Calculated properties

crystal; symmetry; case; method; magnetic moment [Bohr magnetons per atom]
Rh3Co7; Amm2; (110) surface, 5.8 Å film; HISS; 1.72